Calculated properties

orthorhombic Mo3ReS8 in Imm2 | vdW-DF | unit cell volume (24 atoms): 477.6 Å³